Computed values

Within PBEsol+DMFT, TaNb6Zn in Pm-3 is found to have a Sommerfeld coefficient γ of 24.696 mJ/(mol K²).

Within PBEsol+DMFT, Ni2Co3RuSi4 in Pmm2 is found to have a Sommerfeld coefficient γ of 16.08 mJ/(mol K²).